Computed values

When TlGaSSe [#186] is calculated with TPSSh (remark: doubtful), the calculated band gap is 0.26 eV.